Calculated properties

Mn$_2$N (space group Pbcn, No. 60), FM ordering by optPBE-vdW -> N(E) within ~0.4 eV of E$_F$ 0.837 states/eV per atom, degree of spin polarisation around E$_F$ 5.07 %, maximum local spin moment 2.026 μB [observed: Mn2N (orthorhombic, Pbcn): ordered moment 1.6 μB (for Mn, 120 K)]